Simulation summary

According to DFT (r2SCAN), tetragonal WRuIr$_{2}$ in No. 123 has an electrical resistivity at 300 K of 10.6 μΩ cm. According to PBEsol + spin-orbit coupling, TaMoN in P4/nmm has an electrical resistivity at 300 K of 12.0 μΩ cm. According to DFT (PBEsol), rhombohedral BaPdAgCd in No. 160 has an electrical resistivity at 300 K of 17.6 μΩ cm. According to PBEsol + spin-orbit coupling, orthorhombic HfZr$_{2}$N in No. 36 has an electrical resistivity at 300 K of 61.0 μΩ cm.